Simulation summary

formula; functional; cell volume (Z = 2) [Å³]
rutile-type iridium oxide; rSCAN; 64.29